{"formula": "orthorhombic ordered Ga0.2Al0.8N", "sg": "Immm", "case": "+1.5% uniaxial strain along [010]", "xc": "PET-OMat-S (machine-learned potential)", "direction-averaged lattice contribution to the thermal conductivity at 300 K [W m⁻¹ K⁻¹]": 19.36, "average κL at 300 K (isotopically pure) [W m⁻¹ K⁻¹]": 19.44}
{"formula": "alpha-Sn", "sg": "Fd-3m", "xc": "r2SCAN", "direction-averaged lattice contribution to the thermal conductivity at 300 K [W m⁻¹ K⁻¹]": 22.60, "average κL at 300 K (isotopically pure) [W m⁻¹ K⁻¹]": 23.91, "measured": "Sn (I41/amd): thermal conductivity = 67 W/(m K) (273 K)"}
{"formula": "InSb", "xc": "PBEsol", "direction-averaged lattice contribution to the thermal conductivity at 300 K [W m⁻¹ K⁻¹]": 13.98, "average κL at 300 K (isotopically pure) [W m⁻¹ K⁻¹]": 14.07, "measured": "thermal conductivity = 16 W/(m K) (300 K, lattice part)"}
{"formula": "tetragonal MgSe", "sg": "P42/mnm", "case": "+2.25% shear strain between [001] and [110]", "xc": "PET-MAD-S 1.6 (machine-learned potential)", "direction-averaged lattice contribution to the thermal conductivity at 300 K [W m⁻¹ K⁻¹]": 9.275, "κL (⊥ c, 300 K) [W m⁻¹ K⁻¹]": 8.215, "c-axis phonon thermal conductivity κph at T = 300 K [W m⁻¹ K⁻¹]": 11.39, "average κL at 300 K (isotopically pure) [W m⁻¹ K⁻¹]": 9.706}
{"formula": "trigonal ordered Ga0.5Al0.5As0.25Sb0.75", "sg": "P3m1", "xc": "r2SCAN", "remark": "doubtful", "direction-averaged lattice contribution to the thermal conductivity at 300 K [W m⁻¹ K⁻¹]": 23.11, "c-axis phonon thermal conductivity κph at T = 300 K [W m⁻¹ K⁻¹]": 21.16, "average κL at 300 K (isotopically pure) [W m⁻¹ K⁻¹]": 23.57}